According to DFT (r2SCAN), RbSrBO₃ (P6₃/mmc) has a bulk modulus B_0 of 76 GPa. According to DFT (r2SCAN), WAlB (Cmcm) has a bulk modulus B_0 of 245 GPa. At the DFT (r2SCAN) level, CaMnIrP2 (I-4m2) shows a bulk modulus B_0 of 109 GPa. At the r2SCAN+rVV10 level, BaAg₂BiP (P4/nmm) shows a bulk modulus B_0 of 63 GPa. At the DFT (r2SCAN) level, Ti₄TaAl₃ (P4/mmm) shows a bulk modulus B_0 of 125 GPa. According to DFT (r2SCAN), Sc6GaSi2 (Immm) has a bulk modulus B_0 of 81 GPa. According to DFT (r2SCAN), LaPd₃Ga₂ (P6/mmm) has a bulk modulus B_0 of 126 GPa. According to DFT (r2SCAN), B19 VPt has a bulk modulus B_0 of 223 GPa. At the DFT (r2SCAN) level, MgRh₃B₂ (P6/mmm) shows a bulk modulus B_0 of 218 GPa. At the MACE-MPA-0 (machine-learned potential) level, ordered Ag₂PbSe₁.₅S₁.₅ (Cm) (superlattice, 1/1 stacking) shows a bulk modulus B_0 of 45 GPa. According to PET-OMAD-S (machine-learned potential), ZrCu2In (Fm-3m) (at 4 GPa) has a bulk modulus B_0 of 138 GPa. According to DFT (r2SCAN), Ca3MgAu4 (P4/mmm) has a bulk modulus B_0 of 62 GPa. According to DFT (r2SCAN), wurtzite-derived Mg₂PN₃ has a bulk modulus B_0 of 162 GPa. According to DFT (r2SCAN), ordered Ta₀.₅Nb₀.₅O₂ (C2/m) has a bulk modulus B_0 of 188 GPa. According to DFT (r2SCAN), ordered Ta₀.₂₅Nb₀.₇₅BeB (P4₂cm) has a bulk modulus B_0 of 240 GPa. At the DFT (r2SCAN) level, Au₂Al₂Bi (I4/mmm) shows a bulk modulus B_0 of 98 GPa.